{"formula": "KAlH₄P₄O₁₄", "sg": "#2", "case": "hole carriers", "xc": "HSE06+SOC", "S (300 K, doping 1e+18 cm⁻³) [μV/K]": 736, "S (300 K, doping 1e+19 cm⁻³) [μV/K]": 538, "S (300 K, doping 1e+20 cm⁻³) [μV/K]": 341, "S (300 K, doping 1e+21 cm⁻³) [μV/K]": 149}
{"formula": "rubidium gallium chloride RbGaCl₄", "sg": "#62", "case": "n-type conduction", "xc": "r2SCAN+SOC", "S (300 K, doping 1e+18 cm⁻³) [μV/K]": -430, "S (300 K, doping 1e+19 cm⁻³) [μV/K]": -238, "S (300 K, doping 1e+20 cm⁻³) [μV/K]": -87, "S (300 K, doping 1e+21 cm⁻³) [μV/K]": -35}
{"formula": "NaCl-type ScSb", "case": "n-type conduction", "xc": "HSE06+SOC", "S (300 K, doping 1e+18 cm⁻³) [μV/K]": -6, "S (300 K, doping 1e+19 cm⁻³) [μV/K]": -6, "S (300 K, doping 1e+20 cm⁻³) [μV/K]": -6, "S (300 K, doping 1e+21 cm⁻³) [μV/K]": -7}
{"formula": "lanthanum zirconium fluoride LaZr₃F₁₅", "sg": "#160", "case": "n-type conduction", "xc": "HSE06+SOC", "remark": "The electrons are so heavy that they may hop rather than move in bands, which the calculation assumes", "S (300 K, doping 1e+18 cm⁻³) [μV/K]": -787, "S (300 K, doping 1e+19 cm⁻³) [μV/K]": -589, "S (300 K, doping 1e+20 cm⁻³) [μV/K]": -390, "S (300 K, doping 1e+21 cm⁻³) [μV/K]": -190}
{"formula": "BaZnAs₂O₇", "sg": "#14", "case": "hole carriers", "xc": "r2SCAN+SOC", "remark": "The holes are so heavy that they may hop rather than move in bands, which the calculation assumes", "S (300 K, doping 1e+18 cm⁻³) [μV/K]": 734, "S (300 K, doping 1e+19 cm⁻³) [μV/K]": 535, "S (300 K, doping 1e+20 cm⁻³) [μV/K]": 337, "S (300 K, doping 1e+21 cm⁻³) [μV/K]": 144}
{"formula": "full-Heusler Fe₂NbAl", "case": "hole carriers", "xc": "r2SCAN+SOC", "remark": "The undoped crystal's own electrons and holes change the coefficient by 10 μV/K or more up to 10¹⁸ per cm³ at 600 K and up to 10²⁰ at 900 K, and the second set's often at heavier doping and lower temperature too. Those values hang on the gap, and on giving electrons and holes the same relaxation time", "S (300 K, doping 1e+18 cm⁻³) [μV/K]": 492, "S (300 K, doping 1e+19 cm⁻³) [μV/K]": 302, "S (300 K, doping 1e+20 cm⁻³) [μV/K]": 158, "S (300 K, doping 1e+21 cm⁻³) [μV/K]": 73}
{"formula": "half-Heusler HfIrBi", "sg": "F-43m", "case": "electrons", "xc": "HSE06+SOC", "S (300 K, doping 1e+18 cm⁻³) [μV/K]": -73, "S (300 K, doping 1e+19 cm⁻³) [μV/K]": -58}
{"formula": "CuGa₂AsSe₂", "sg": "#119", "case": "n-type conduction", "xc": "r2SCAN+SOC", "remark": "The undoped crystal's own electrons and holes change the coefficient by 10 μV/K or more up to 10¹⁸ per cm³ at 600 K and up to 10¹⁹ at 900 K, and the second set's often at heavier doping and lower temperature too. Those values hang on the gap, and on giving electrons and holes the same relaxation time. r2SCAN usually makes a gap too narrow. HSE06 gives these bands a gap of 0.82 eV", "S (300 K, doping 1e+18 cm⁻³) [μV/K]": -137, "S (300 K, doping 1e+19 cm⁻³) [μV/K]": -52}
{"formula": "SrCuSb", "sg": "P63/mmc", "case": "holes", "xc": "r2SCAN+SOC", "remark": "The undoped crystal's own electrons and holes change the coefficient by 10 μV/K or more up to 10¹⁹ per cm³ at 300 K, up to 10¹⁹ at 600 K and up to 10²⁰ at 900 K, and the second set's often at heavier doping and lower temperature too. Those values hang on the overlap, and on giving electrons and holes the same relaxation time. r2SCAN can close a real gap. HSE06 gives these bands a gap of 0.23 eV", "S (300 K, doping 1e+19 cm⁻³) [μV/K]": 27, "S (300 K, doping 1e+20 cm⁻³) [μV/K]": 45}
{"formula": "Ba5SrS6", "sg": "C2/m", "case": "electrons", "xc": "HSE06+SOC", "S (300 K, doping 1e+18 cm⁻³) [μV/K]": -501, "S (300 K, doping 1e+19 cm⁻³) [μV/K]": -305, "S (300 K, doping 1e+20 cm⁻³) [μV/K]": -129, "S (300 K, doping 1e+21 cm⁻³) [μV/K]": -29}
{"formula": "Li4Sr3Ge2N6", "sg": "C2/m", "case": "holes", "xc": "r2SCAN+SOC", "S (300 K, doping 1e+18 cm⁻³) [μV/K]": 607, "S (300 K, doping 1e+19 cm⁻³) [μV/K]": 409, "S (300 K, doping 1e+20 cm⁻³) [μV/K]": 214, "S (300 K, doping 1e+21 cm⁻³) [μV/K]": 61}
{"formula": "Zn(OH)F", "sg": "Pnma", "case": "holes", "xc": "r2SCAN+SOC", "S (300 K, doping 1e+18 cm⁻³) [μV/K]": 656, "S (300 K, doping 1e+19 cm⁻³) [μV/K]": 458, "S (300 K, doping 1e+20 cm⁻³) [μV/K]": 264, "S (300 K, doping 1e+21 cm⁻³) [μV/K]": 95}
{"formula": "cubic CaTa₂O₆", "case": "hole carriers", "xc": "r2SCAN+SOC", "S (300 K, doping 1e+18 cm⁻³) [μV/K]": 750, "S (300 K, doping 1e+19 cm⁻³) [μV/K]": 552, "S (300 K, doping 1e+20 cm⁻³) [μV/K]": 355, "S (300 K, doping 1e+21 cm⁻³) [μV/K]": 166}
{"formula": "lanthanum zirconium sulfide La₂ZrS₅", "sg": "#62", "case": "n-type conduction", "xc": "HSE06+SOC", "S (300 K, doping 1e+18 cm⁻³) [μV/K]": -442, "S (300 K, doping 1e+19 cm⁻³) [μV/K]": -248, "S (300 K, doping 1e+20 cm⁻³) [μV/K]": -92, "S (300 K, doping 1e+21 cm⁻³) [μV/K]": -23}
{"formula": "CdI2-type SiS2", "sg": "P-3m1", "case": "holes", "xc": "r2SCAN+SOC", "S (300 K, doping 1e+18 cm⁻³) [μV/K]": 680, "S (300 K, doping 1e+19 cm⁻³) [μV/K]": 482, "S (300 K, doping 1e+20 cm⁻³) [μV/K]": 288, "S (300 K, doping 1e+21 cm⁻³) [μV/K]": 121}
{"formula": "tetradymite (Bi₂Te₂S)", "sg": "#166", "case": "n-type conduction", "xc": "r2SCAN+SOC", "remark": "The undoped crystal's own electrons and holes change the coefficient by 10 μV/K or more up to 10¹⁸ per cm³ at 300 K, up to 10¹⁹ at 600 K and up to 10¹⁹ at 900 K, and the second set's often at heavier doping and lower temperature too. Those values hang on the gap, and on giving electrons and holes the same relaxation time. r2SCAN usually makes a gap too narrow. HSE06 gives these bands a gap of 0.18 eV", "S (300 K, doping 1e+18 cm⁻³) [μV/K]": -270, "S (300 K, doping 1e+19 cm⁻³) [μV/K]": -120, "S (300 K, doping 1e+20 cm⁻³) [μV/K]": -44}
{"formula": "platinum tin sulfide PtSnS₄", "sg": "#10", "case": "hole carriers", "xc": "r2SCAN+SOC", "remark": "The undoped crystal's own electrons and holes change the coefficient by 10 μV/K or more up to 10¹⁸ per cm³ at 900 K, and the second set's often at heavier doping and lower temperature too. Those values hang on the gap, and on giving electrons and holes the same relaxation time. r2SCAN usually makes a gap too narrow. HSE06 gives these bands a gap of 1.82 eV", "S (300 K, doping 1e+18 cm⁻³) [μV/K]": 573, "S (300 K, doping 1e+19 cm⁻³) [μV/K]": 375, "S (300 K, doping 1e+20 cm⁻³) [μV/K]": 183, "S (300 K, doping 1e+21 cm⁻³) [μV/K]": 59}
{"formula": "β-La₂WO₆", "sg": "#19", "case": "hole carriers", "xc": "r2SCAN+SOC", "remark": "The holes are so heavy that they may hop rather than move in bands, which the calculation assumes", "S (300 K, doping 1e+18 cm⁻³) [μV/K]": 723, "S (300 K, doping 1e+19 cm⁻³) [μV/K]": 524, "S (300 K, doping 1e+20 cm⁻³) [μV/K]": 326, "S (300 K, doping 1e+21 cm⁻³) [μV/K]": 123}
{"formula": "sodium mercury oxide Na₂HgO₂", "sg": "#139", "case": "hole carriers", "xc": "r2SCAN+SOC", "S (300 K, doping 1e+18 cm⁻³) [μV/K]": 702, "S (300 K, doping 1e+19 cm⁻³) [μV/K]": 505, "S (300 K, doping 1e+20 cm⁻³) [μV/K]": 318, "S (300 K, doping 1e+21 cm⁻³) [μV/K]": 171}
{"formula": "ordered Cd₀.₅Zn₀.₅Te", "sg": "#122", "case": "n-type conduction", "xc": "HSE06+SOC", "S (300 K, doping 1e+18 cm⁻³) [μV/K]": -215, "S (300 K, doping 1e+19 cm⁻³) [μV/K]": -71}
{"formula": "NaHoS2", "sg": "R-3m", "case": "holes", "xc": "HSE", "S (300 K, doping 1e+18 cm⁻³) [μV/K]": 576, "S (300 K, doping 1e+19 cm⁻³) [μV/K]": 379, "S (300 K, doping 1e+20 cm⁻³) [μV/K]": 199, "S (300 K, doping 1e+21 cm⁻³) [μV/K]": 88}
{"formula": "AgScP₂Se₆", "sg": "#163", "case": "hole carriers", "xc": "HSE06+SOC", "S (300 K, doping 1e+18 cm⁻³) [μV/K]": 678, "S (300 K, doping 1e+19 cm⁻³) [μV/K]": 480, "S (300 K, doping 1e+20 cm⁻³) [μV/K]": 284, "S (300 K, doping 1e+21 cm⁻³) [μV/K]": 98}
{"formula": "Nowotny–Juza LiMgAs", "case": "n-type conduction", "xc": "HSE06+SOC", "S (300 K, doping 1e+18 cm⁻³) [μV/K]": -437, "S (300 K, doping 1e+19 cm⁻³) [μV/K]": -244, "S (300 K, doping 1e+20 cm⁻³) [μV/K]": -86}
{"formula": "dysprosium arsenide DyAs", "sg": "#225", "case": "hole carriers", "xc": "r2SCAN+SOC", "remark": "The undoped crystal's own electrons and holes change the coefficient by 10 μV/K or more up to 10²⁰ per cm³ at 300 K, up to 10²¹ at 600 K and up to 10²¹ at 900 K, and the second set's often at heavier doping and lower temperature too. Those values, of which some even have their sign reversed, hang on the overlap, and on giving electrons and holes the same relaxation time. r2SCAN can close a real gap. In the DFT code and without spin-orbit coupling, HSE06 gives these bands no gap", "S (300 K, doping 1e+18 cm⁻³) [μV/K]": -7, "S (300 K, doping 1e+19 cm⁻³) [μV/K]": -7, "S (300 K, doping 1e+20 cm⁻³) [μV/K]": -6, "S (300 K, doping 1e+21 cm⁻³) [μV/K]": 11}